First-principles data

BaAlSiH in #156; PET-MAD-S 1.6 (machine-learned potential); unit-cell volume: 84.57 Å³; number of formula units Z: 1
Ba3Ti2O7 in I4/mmm; r2SCAN; unit-cell volume (24 atoms): 342.2 Å³
HfSi5N8 in #36; HSE06; unit-cell volume: 622.7 Å³; number of formula units Z: 4; volume per atom: 11.12 Å³
half-Heusler ErPdBi; PBE+D3; unit-cell volume: 287.9 Å³; number of atoms in the cell: 12
LiBi9Si6O26 in #143; r2SCAN; unit-cell volume: 575.8 Å³; number of formula units Z: 1
HfTi2NbN4 (hafnium titanium niobium nitride) in #10; PET-OMat-S (machine-learned potential); unit-cell volume (8 atoms): 84.02 Å³
Cu2WTe4 (copper tungsten telluride) in #111; r2SCAN+rVV10; unit-cell volume (7 atoms): 198.2 Å³
Y4CNS2 in #10; HISS; unit-cell volume (8 atoms): 144.7 Å³
Cu-In-Sn-Bi compound CuIn2SnBi in #156; rVV10; unit-cell volume: 136.8 Å³; number of atoms in the cell: 5
SrAl12O19 (strontium hexaaluminate) in #186; r2SCAN; unit-cell volume (64 atoms): 591.4 Å³
CdZn2S3 (cadmium zinc sulfide) in #36; r2SCAN; unit-cell volume: 511.4 Å³; number of atoms in the cell: 24
YAlO3 in Pnma; r2SCAN; unit-cell volume: 203.5 Å³; number of formula units Z: 4; volume per atom: 10.18 Å³